L12 Ni₃Fe (Pm3̄m, cubic) by revPBE => cell volume 45.44 Å³, number of formula units Z 1, volume per atom 11.36 Å³
AuPdZr (Pnma, orthorhombic) by DFT (r2SCAN) => cell volume 215.3 Å³, number of formula units Z 4
Sr2MgTeO6 (I4/m) by PBE0 => cell volume 248.2 Å³, number of formula units Z 2
C₄H₈O₂ (P1̄, triclinic) by r2SCAN+rVV10 => unit cell volume (Z = 4) 462.0 Å³
IrNiSi4 (R-3m) by DFT-PBEsol => conventional cell volume (hexagonal axes) 255.0 Å³, number of formula units Z 3, volume per atom 14.17 Å³
zinc blende AlAs by PBE+D3 => conventional cell volume (Z = 4) 185.4 Å³
AlIn₃O₆ (Cm, monoclinic) by DFT-PBEsol => unit cell volume 254.1 Å³, number of formula units Z 2, volume per atom 12.71 Å³
Al₂CuAgSe₄ (Pmm2, orthorhombic) by DFT (r2SCAN) => unit cell volume (8 atoms) 184.1 Å³
Sn3Te (P4/mmm) by DFT-PBEsol => unit-cell volume 116.6 Å³, number of atoms in the cell 4
ZnMgTe₂ (Cm, monoclinic) by DFT-PBE => cell volume V 517.3 Å³, number of atoms in the cell 16
α-Zr by PET-OMAD-S (machine-learned potential) => volume of the unit cell 44.92 Å³, number of atoms in the cell 2, volume per atom 22.46 Å³
Ta₆Li₅Se₁₂ (Cm, monoclinic) by DFT (r2SCAN) => unit cell volume (Z = 2) 901.6 Å³
NiCoV (Imm2, orthorhombic) by SG4 => conventional cell volume 65.67 Å³, number of formula units Z 2
TlCsTeS₂ (Cc, monoclinic) by r2SCAN+rVV10 => cell volume V (20 atoms) 637.2 Å³
Na₂SrSiTe₄ (I222, orthorhombic) by DFT-PBEsol => unit cell volume 527.5 Å³, number of formula units Z 2
NiCu2 (Cmcm) by MACE-MPA-0 (machine-learned potential) => volume of the conventional unit cell (Z = 4) 138.9 Å³